DFT results

ScCoSi [Pnma]
functional: DFT-PBEsol
unit cell volume (Z = 4): 169.8 Å³

Li2BaPH [Cmcm]
functional: DFT-r2SCAN
cell volume V (20 atoms): 353.6 Å³

titanium monosulphide [P-6m2]
functional: DFT-HSE06
cell volume V (2 atoms): 28.96 Å³

bismuth sulphide [R-3m]
functional: rev-vdW-DF2
unit cell volume (hexagonal axes): 391.0 Å³
number of formula units Z: 3

Sr2MnP2O8 [C2/m]
functional: PBE+U
volume of the unit cell (26 atoms): 395.2 Å³

NiSi [Pmmn]
functional: TM
unit cell volume (Z = 2): 44.64 Å³
volume per atom: 11.16 Å³

K2OsO2F4 [C2/m]
functional: SevenNet-0 (machine-learned potential)
unit-cell volume (18 atoms): 283.5 Å³

In3Al2GaSb3As3 [Cm]
functional: DFT-PBE
cell volume (24 atoms): 723.0 Å³
volume per atom: 30.13 Å³

KNaF2 [P6_3/mmc]
functional: r²SCAN+rVV10
cell volume V: 118.9 Å³
number of formula units Z: 2

Zr2Co3Ga5 [Ibam]
functional: DFT-r2SCAN
cell volume (Z = 4): 598.8 Å³

Fe4PtNi2 [R-3m]
functional: EAM (force field)
cell volume V (hexagonal axes, Z = 3): 241.6 Å³

CaPdTl2 [Cmcm]
functional: DFT-r2SCAN
volume of the conventional unit cell: 384.8 Å³
number of atoms in the cell: 16

In3GaP4 [P-43m]
functional: DFT-PBEsol
unit cell volume: 191.4 Å³
number of formula units Z: 1
volume per atom: 23.93 Å³

wurtzite aluminium antimonide [P6_3mc]
functional: DFT-r2SCAN
cell volume: 118.2 Å³
number of atoms in the cell: 4

dithallium tritelluride [Cc]
functional: DFT-PBEsol
cell volume (20 atoms): 667.4 Å³

CaZn2 [P6/mmm]
functional: DFT-r2SCAN
unit cell volume (Z = 1): 64.50 Å³
volume per atom: 21.50 Å³

HfMo3N4 [P2/m]
functional: SCAN
unit cell volume (8 atoms): 82.65 Å³
volume per atom: 10.33 Å³

Rh5Ga4Ge [P4/mmm]
functional: DFT-r2SCAN
volume of the unit cell: 136.8 Å³
number of formula units Z: 1

Pd7Cu4Au [P-3m1]
functional: DFT-r2SCAN
unit cell volume (12 atoms): 170.2 Å³

Ca2YGa8 [Immm]
functional: DFT-r2SCAN
cell volume V (22 atoms): 455.8 Å³

SrCaCu2Si2 [P4mm]
functional: DFT-r2SCAN
conventional cell volume: 123.0 Å³
number of formula units Z: 1

NiFe [P-6m2]
functional: DFT-PBEsol
volume of the unit cell: 21.49 Å³
number of atoms in the cell: 2

Ba2BiI [R-3m]
functional: DFT-r2SCAN
unit-cell volume (hexagonal axes): 568.2 Å³
number of formula units Z: 3
volume per atom: 47.35 Å³

KVO2S [P4mm]
functional: PET-OMat-S (machine-learned potential)
volume of the unit cell: 87.51 Å³
number of atoms in the cell: 5

Y2In3Pb3 [Pmmm]
functional: DFT-r2SCAN
volume of the unit cell: 213.6 Å³
number of atoms in the cell: 8

AgVCl4 [Fdd2]
functional: r²SCAN+rVV10
unit cell volume (48 atoms): 1045 Å³

Li3MgRu4Zn4 [Cm]
functional: DFT-PBEsol
unit cell volume (24 atoms): 318.8 Å³

TiSiC2 [P-4m2]
functional: DFT-PBEsol
volume of the conventional unit cell (4 atoms): 46.53 Å³

TiP2O7 [P21]
functional: MACE-MPA-0+D3(BJ) (machine-learned potential)
volume of the unit cell: 265.0 Å³
number of formula units Z: 2

Sn4SbTe3 [I4/mmm]
functional: r²SCAN+rVV10
unit-cell volume (Z = 2): 490.2 Å³

SnSi7 [Cmm2]
functional: DFT-PBEsol
unit cell volume: 364.7 Å³
number of formula units Z: 2

CsCl-type IrAl
functional: optB88-vdW
conventional cell volume (2 atoms): 27.44 Å³